Computed values

When LiNi7 (Fm-3m) is calculated with PBEsol+DMFT, the coefficient of the T-linear term in the electronic heat capacity is 107.04 mJ/(mol K²). When PtS2 (P-3m1) is measured, the standard entropy is 74.68 J/(mol K) (298 K). We ran r²SCAN+rVV10 on 1T-platinum disulphide (PtS2) and found that its S_vib at 50 K is 6.9 J/(mol K), its S_vib at 100 K is 20.7 J/(mol K), its S_vib at 200 K is 50.7 J/(mol K), its S_vib at 298 K is 75.0 J/(mol K), its S_vib at 600 K is 123.6 J/(mol K) and its S_vib at 1000 K is 161.1 J/(mol K).